crystal & space group & theory & result \\
\hline
tetragonal TaRu2Al & P4/mmm, tetragonal & AM05 & unit-cell volume 57.25 Å³; number of formula units Z 1; volume per atom 14.31 Å³ \\
Pd6Au3In & R-3m & DFT (r2SCAN) & unit-cell volume (hexagonal axes) 965.4 Å³; number of atoms in the cell 60 \\
orthorhombic Cs2CdSn3Se8 & P212121, orthorhombic & vdW-DF2 & unit-cell volume 2122 Å³; number of formula units Z 4 \\
rhombohedral Cd3Zn2S4Te & R3m, rhombohedral & DFT (PBEsol) & unit-cell volume (hexagonal axes) 724.8 Å³; number of formula units Z 3 \\
trigonal ZrSnCl2 & P-3m1, trigonal & r²SCAN+rVV10 & unit-cell volume 192.2 Å³; number of formula units Z 2 \\
monoclinic BaZnCu2 & C2/m, monoclinic & DFT (PBEsol) & unit-cell volume 172.1 Å³; number of atoms in the cell 8; volume per atom 21.52 Å³ \\
Se & C2 & DFT (LDA) & unit-cell volume 138.2 Å³; number of atoms in the cell 6; volume per atom 23.03 Å³ \\
monoclinic ZrTi3O8 & P2/c, monoclinic & DFT (r2SCAN) & unit-cell volume 251.8 Å³; number of atoms in the cell 24 \\
α-PtO2 & P-3m1, trigonal & r²SCAN+rVV10 & unit-cell volume 33.97 Å³; number of atoms in the cell 3 \\
hcp Ir & P63/mmc, hexagonal & hybrid DFT (HSE06) & unit-cell volume (2 atoms) 28.24 Å³ \\
trigonal Ru2B & P-3m1, trigonal & DFT (r2SCAN) & unit-cell volume 34.38 Å³; number of atoms in the cell 3 \\
tetragonal Ca5Zn4Sn & P4/mmm, tetragonal & DFT (r2SCAN) & unit-cell volume (10 atoms) 251.2 Å³ \\
NaCl-type SnSe & - & CHGNet 0.3.0 (machine-learned potential) & unit-cell volume (8 atoms) 222.7 Å³ \\
cubic TiMo2Al & F-43m, cubic & MS1 & unit-cell volume (16 atoms) 248.5 Å³; volume per atom 15.53 Å³ \\
trigonal Sn2SSeTe2 & P3m1, trigonal & r²SCAN+rVV10 & unit-cell volume 170.6 Å³; number of atoms in the cell 6 \\
hexagonal W6RuC7 & P-6m2, hexagonal & DFT (r2SCAN) & unit-cell volume (14 atoms) 144.6 Å³; volume per atom 10.33 Å³ \\
ZnIn2Se4 & Fd-3m & hybrid DFT (HSE06) & unit-cell volume 1396 Å³; number of formula units Z 8 \\
CdI2-type PdTe2 & - & SCAN & unit-cell volume (3 atoms) 71.76 Å³ \\
RaBaPo2 & R-3m & DFT (r2SCAN) & unit-cell volume (hexagonal axes, 12 atoms) 584.3 Å³; volume per atom 48.69 Å³ \\
trigonal InGa5P3Sb3 & P3m1, trigonal & DFT (r2SCAN) & unit-cell volume (Z = 1) 304.6 Å³; volume per atom 25.38 Å³ \\
infinite-layer CaCuO2 & - & DFT (PBEsol) & unit-cell volume (Z = 1) 45.90 Å³ \\
nickeline (NiAs) & P63/mmc, hexagonal & DFT (PBEsol) & unit-cell volume 55.44 Å³; number of formula units Z 2 \\
orthorhombic Ag2Cu2Al7In & Fmm2, orthorhombic & hybrid DFT (HSE06) & unit-cell volume 859.6 Å³; number of formula units Z 4 \\
tetragonal Pt5AgSi & P4/mmm, tetragonal & HISS+SOC & unit-cell volume 107.7 Å³; number of formula units Z 1; volume per atom 15.39 Å³ \\
hexagonal ThTe2 & P-62m, hexagonal & r²SCAN+D4 & unit-cell volume (Z = 3) 282.5 Å³; volume per atom 31.39 Å³ \\
orthorhombic ScHf2Ni4Si4 & Immm, orthorhombic & DFT (r2SCAN) & unit-cell volume 307.6 Å³; number of formula units Z 2 \\
hexagonal TiRu & P-6m2, hexagonal & PET-MAD-S 1.6 (machine-learned potential) & unit-cell volume (2 atoms) 30.08 Å³ \\
monoclinic LaYTa2O8 & C2, monoclinic & DFT (PBEsol) & unit-cell volume 307.4 Å³; number of atoms in the cell 24 \\
monoclinic Ga3In2As4Sb & Cm, monoclinic & DFT (PBEsol) & unit-cell volume (20 atoms) 517.8 Å³ \\
hexagonal perovskite Ba5Nb4O15 & - & DFT (r2SCAN) & unit-cell volume 345.6 Å³; number of atoms in the cell 24; volume per atom 14.40 Å³ \\
monoclinic Cs3CuRhO5 & C2/m, monoclinic & DFT (r2SCAN) & unit-cell volume (Z = 4) 981.2 Å³; volume per atom 24.53 Å³ \\
orthorhombic MgZn3Se3Te & Amm2, orthorhombic & PET-MAD-S 1.6 (machine-learned potential) & unit-cell volume 400.6 Å³; number of formula units Z 2 \\